Computed values

## Y2PdSi (Amm2)
GGA-PBEsol results
unit cell volume: 174.2 Å³
number of atoms in the cell: 8

## Co3Mn2Pd2Ni (P-4m2)
WC results
unit cell volume (Z = 1): 96.86 Å³
volume per atom: 12.11 Å³

## C9H14Br2O2 (P-1)
r²SCAN+rVV10 results
unit cell volume (Z = 2): 517.9 Å³

## CsCl-type ScIr
r²SCAN+D3 results
unit cell volume (Z = 1): 32.64 Å³
volume per atom: 16.32 Å³

## InAl3N4 (P3m1)
SevenNet-l3i5 (machine-learned potential) results
unit cell volume: 95.13 Å³
number of formula units Z: 1
volume per atom: 11.89 Å³

## SrCd11Zn4S16 (I-42m)
r²SCANh results
unit cell volume: 1555 Å³
number of formula units Z: 2
volume per atom: 24.30 Å³

## VCo4Al3 (P4/mmm)
MACE-MPA-0 (machine-learned potential) results
unit cell volume: 93.26 Å³
number of atoms in the cell: 8

## MnCoIrGa (F-43m)
r²SCAN results
unit cell volume: 210.1 Å³
number of formula units Z: 4

## ZrMo2O8 (P-3m1)
PBE+D3(BJ) results
unit cell volume: 177.2 Å³
number of formula units Z: 1

## BaNi2As2 (P-3m1)
HSE06 results
unit cell volume: 102.3 Å³
number of formula units Z: 1
volume per atom: 20.45 Å³

## In5P4As (Imm2)
GFN1-xTB (tight binding) results
unit cell volume: 537.3 Å³
number of formula units Z: 2

## Ga3AlBAs5 (Imm2)
r²SCAN results
unit cell volume: 417.2 Å³
number of formula units Z: 2
volume per atom: 20.86 Å³